formula; symmetry; case; theory; remark; result
monoclinic Hg2As3Br; C2/c; -; r2SCAN+rVV10; -; "stiffness matrix element C11 76.8 GPa; stiffness matrix element C12 50.8 GPa; stiffness matrix element C13 33.5 GPa; stiffness matrix element C22 75.2 GPa; stiffness matrix element C23 31.1 GPa; stiffness matrix element C33 60.0 GPa"
PdF4; Fdd2; -; HSE06 hybrid DFT; -; "calculated smallest direct gap 2.98 eV; calculated band gap including spin-orbit coupling 2.98 eV"
Cr2InB; P63/mmc; on the lattice of Cr2AlB; PET-OMat-S (machine-learned potential); without LO-TO splitting; maximum zone-center phonon frequency (no LO-TO splitting) 782 cm^-1
cubic Rh2ZnGe; Fm-3m; -; r2SCAN meta-GGA; metallic, and in good metals electrons carry most of the heat; "electronic thermal conductivity from the Wiedemann–Franz law at 300 K 50 W m⁻¹ K⁻¹; K/μ 3.13; speed of longitudinal sound waves 5.29 km/s; S-wave velocity VS 2.50 km/s; average acoustic velocity 2.82 km/s; Debye temp. 353 K; theoretical minimum κL 1.0 W m⁻¹ K⁻¹"